{"compound": "Ta2NbW3", "space_group": "No. 12", "system": "Mo_Ta center (site 2 of 3), 1 in 12", "method": "HSE06", "substitution energy [eV]": -0.11}
{"compound": "Cs2LiScCl6", "space_group": "No. 166", "method": "r2SCAN + SOC", "r2SCAN gap with the coupling [eV]": 4.27}
{"compound": "W2N", "space_group": "P63/mmc", "system": "+4.5% biaxial strain in the (10-10) plane, other dimensions held", "method": "r²SCAN", "remark": "without LO-TO splitting", "top optical phonon [cm-1]": 457}
{"compound": "Ac4Cu3MnO12", "space_group": "No. 229", "method": "r2SCAN+U", "net moment [μB/atom]": 0.00}